Simulation summary

FePaV2O8 [Cm] by r2SCAN+U -> hull distance 178 meV atom⁻¹, density 5.17 g cm⁻³, formation energy with SOC -2.571 eV atom⁻¹
K5AuAs2 [P63/mmc], holes by r2SCAN + spin-orbit coupling (remark: The undoped crystal's own electrons and holes change the coefficient by 10 μV/K or more up to 10¹⁸ per cm³ at 600 K and up to 10¹⁹ at 900 K, and the second set's often at heavier doping and lower temperature too. Those values, of which some even have their sign reversed, hang on the gap, and on giving electrons and holes the same relaxation time. r2SCAN usually makes a gap too narrow. HSE06 gives these bands a gap of 1.00 eV) -> Seebeck coefficient at 900 K and a carrier concentration of 1e+18 cm⁻³ -364 μV K⁻¹, Seebeck coefficient at 900 K and a carrier concentration of 1e+19 cm⁻³ 124 μV K⁻¹, Seebeck coefficient at 900 K and a carrier concentration of 1e+20 cm⁻³ 391 μV K⁻¹, Seebeck coefficient at 900 K and a carrier concentration of 1e+21 cm⁻³ 196 μV K⁻¹
(110) Sr3MgIn2 surface [P4/mmm], 8.6 Å thick film by N12 -> theoretical bandgap 0.00 eV
Sr3Fe2(SeO3)6 [R-3c] by r2SCAN+U and HSE06 -> highest polar LO phonon frequency 868 1/cm
Cd5OS4 [I-4m2] by r2SCAN+rVV10 -> d_h 0.0 pC/N, largest shear piezoelectric strain constant 22.9 pC/N, largest squared coupling factor of the thickness-shear mode 11.61 %
amorphous Co83B17 by r2SCAN (remark: a learned potential made the glass) -> density 8.483 g cm⁻³, mean coordination number 12.225, mean bond length ⟨d⟩ 2.418 Å, per-atom formation energy 0.051 eV atom⁻¹
(100) Y12Pd5In surface [Immm] by r2SCAN -> specific surface energy 1.09 J m-2
Ruddlesden-Popper Ba2SnO4 [I4/mmm] by r2SCANh+SOC -> theoretical minimum vertical band gap 4.589 eV
TiCo6Ga5 [Cmmm] by r2SCAN -> density of states at the Fermi level 0.28 per eV per atom
Y3Mg2RhIr2In [Amm2], (010) surface, ending in Ir over Y and, on the other side, ending in Mg over YRhIn by r2SCAN -> mean specific surface energy 1.28 J m-2, mean direction-averaged surface stress (tensile positive) 1.5 N/m
RhCoCuAl3 [Amm2], (010) surface, 10.4 Å film by LDA -> electronic density of states near the Fermi level (within about 0.2 eV) 0.514 states/eV per atom
Cu2CdSnTe4 [I-42m] by r2SCAN -> compression modulus 49 GPa